Task: estimate the HSE06 result for Na2Ni3O6 (C2/m).
Answer: net magnetic moment per f.u. 0.00 Bohr magnetons

Q: What does r2SCAN give for cubic Cu6YO8Br (Fm-3m)?
A: The total magnetic moment per formula unit is 2.00 μB.

Task: estimate the WC result for Rh2NiSb (I4/mmm).
Answer: magnetic moment 0.37 μB per formula unit

Q: What does r2SCAN give for orthorhombic PdBaS2 (Cmcm)?
A: The magnetic moment is 0.00 μB/formula unit.

Q: What does r²SCAN+rVV10 give for triclinic HgGe2Bi2 (P1)?
A: The magnetic moment is 0.00 μB/formula unit.

Task: estimate the r2SCAN result for tetragonal Al2ZnNb (I4/mmm).
Answer: magnetic moment 0.00 μB/formula unit

Q: What does r2SCAN give for trigonal MgGeTeO6 (P-31c)?
A: The total magnetic moment is 0.00 μB per formula unit.

Task: estimate the r²SCAN+rVV10 result for monoclinic C12H12CoN8 (P21/c).
Answer: net moment per formula unit 0.00 μB